Computed values

According to r2SCANh, Zn16Ge15SiO48 (space group R3) has a volume of the conventional unit cell (hexagonal axes) of 2330 Å³ and a number of atoms in the cell of 240.
According to r2SCAN meta-GGA, Pd6Ag2P (space group Fm-3m) has a cell volume V of 574.6 Å³ and a number of atoms in the cell of 36.
At the vdW-DF-cx level, orthorhombic Ag8SiS6 (remark: it relaxed far from the starting structure) shows a cell volume of 1141 Å³ and a number of atoms in the cell of 60.
According to vdW-DF-cx, Pd has a unit cell volume of 58.65 Å³ and a number of atoms in the cell of 4.
At the DFT (PBEsol) level, TaAsS (space group P4/nmm) shows a unit cell volume (6 atoms) of 99.80 Å³.
At the PET-OMat-S (machine-learned potential) level, CrMnCu6 (space group P4/mmm) (remark: not the ground state) shows a conventional cell volume (8 atoms) of 100.9 Å³ and a volume per atom of 12.61 Å³.
At the DFT-LDA level, PbSb (space group R3m) shows a unit cell volume (hexagonal axes) of 421.0 Å³ and a number of atoms in the cell of 12.
At the MACE-MPA-0 (machine-learned potential) level, Sn5STe4 (space group R-3m) shows a cell volume V (hexagonal axes) of 931.8 Å³, a number of formula units Z of 3 and a volume per atom of 31.06 Å³.
At the r2SCAN meta-GGA level, NaCrS2 (space group R3m) shows a cell volume (hexagonal axes) of 217.1 Å³ and a number of formula units Z of 3.
At the MACE-MPA-0 (machine-learned potential) level, honeycomb Na2IrO3 shows a unit cell volume (Z = 4) of 284.3 Å³.
At the DFT (PBE) level, MgPbSSe (space group R3m) shows a unit cell volume (hexagonal axes, 12 atoms) of 285.8 Å³.
At the DFT (PBEsol) level, Sc3RhIn3Sn2 (space group P-62m) shows a cell volume V of 191.8 Å³ and a number of formula units Z of 1.